Computed values

Q: What does r²SCAN+rVV10 give for RbOsOCl4 in C2/m?
A: The first-neighbor distance r(Os–O) is 1.87 Å, the first-neighbor distance r(Os–Cl) is 2.33 Å and the first-neighbor distance r(Rb–Cl) is 3.22 Å.